First-principles data

[r²SCAN+rVV10] triclinic KGe3AsS5 [P1, No. 1]: density = 3.36 g/cm³, cohesive energy = 3.68 eV/atom
[DFT-PBE] triclinic Y4Hf3O12 [P-1, No. 2]: density = 7.07 g/cm³, energy above competing phases = -29 meV/atom, cohesive energy = 7.42 eV/atom
[DFT (r2SCAN)] orthorhombic BaNiVS3 [Cmcm, No. 63], no spin: density = 5.03 g/cm³, cohesive energy = 4.63 eV/atom, states at Fermi level = 0.994 per eV per atom
[DFT (r2SCAN)] cubic CaCu3Al4O12 [Im-3, No. 204]: density = 4.90 g/cm³, cohesive energy = 5.31 eV/atom, states at Fermi level = 0.43 per eV per atom
[DFT (r2SCAN)] triclinic FeSi4P4 [P1, No. 1]: density = 3.39 g/cm³, energy above competing phases = -24 meV/atom, cohesive energy = 4.36 eV/atom
[DFT-PBE] Heusler Co2TiSn: density = 8.36 g/cm³, energy above competing phases = -22 meV/atom, cohesive energy = 4.99 eV/atom, states at Fermi level = 0.26 per eV per atom [observed: density = 8.49 g/cm³ (AlCu2Mn type, X-ray density)]
[r²SCAN+U] trigonal Na4FeO2F3 [P-3m1, No. 164]: density = 3.48 g/cm³, energy above competing phases = 22 meV/atom
[DFT-PBE] Pb2GaF7 [I-42d]: density = 6.39 g/cm³, energy above competing phases = 116 meV/atom, cohesive energy = 4.03 eV/atom
[r²SCAN+rVV10] monoclinic Sb2Te2Se [P2_1/m, No. 11]: density = 5.99 g/cm³, cohesive energy = 2.83 eV/atom
[DFT (r2SCAN)] tetragonal Rb3MnH5 [I4/mcm, No. 140]: density = 2.79 g/cm³, energy above competing phases = -23 meV/atom, cohesive energy = 2.14 eV/atom
[r²SCAN+rVV10] orthorhombic KInSnTe4 [I222, No. 23]: density = 4.85 g/cm³, energy above competing phases = 22 meV/atom, cohesive energy = 3.00 eV/atom
[DFT-PBEsol] Ni3CuIn2 [P-6m2]: density = 8.414 g/cm³, mean distance to the nearest neighbour = 2.488 Å, lattice constant a = 5.094 Å, lattice constant c = 4.122 Å, mean distance from the Cu site to its 6 nearest neighbours = 2.496 Å